DFT results

Calculations on CrPd2Ag (P4/mmm) with PBEsol+SOC yield a total magnetic moment per atom of 0.9 μB/atom.

Calculations on NaBa4Mn2O9 (P321) with r2SCAN+U yield a total magnetic moment per atom of 0.3 μB/atom.

With r2SCAN+D4, we obtain for LiGa3GeBiSb (R3m) a total magnetic moment per atom of 0.0 μB/atom.

Calculations on CrRh6Ru (P4/mmm) with DFT-PBEsol yield a total magnetic moment per atom of 0.2 μB/atom.

With rev-vdW-DF2, we obtain for MnIr2Ga (Fm-3m) a total magnetic moment per atom of 1.0 μB/atom.

Calculations on MoNi2Pt9 (P4/mmm) with DFT-r2SCAN yield a total magnetic moment per atom of 0.4 μB/atom.

With r2SCAN+U, we obtain for Mn2InO5 (Pbam) a total magnetic moment per atom of 0.0 μB/atom.

With DFT-r2SCAN, we obtain for Co5Be4Al (P4/mmm) a total magnetic moment per atom of 0.0 μB/atom.

Calculations on CeTl2Sn (P4/mmm) with DFT-r2SCAN yield a total magnetic moment per atom of 0.0 μB/atom.

With DFT-r2SCAN, we obtain for Eu2(C2O4)(HPO3)2·4H2O (P-1) a total magnetic moment per atom of 0.2 μB/atom.

With HISS, we obtain for a (101)-oriented surface of Sc5MnCu4 (P4/mmm) (film thickness 12.5 Å) a total magnetic moment per atom of 0.3 μB/atom.

With r2SCAN+U, we obtain for double perovskite Ca2FeWO6 (P21/c) a total magnetic moment per atom of 0.0 μB/atom.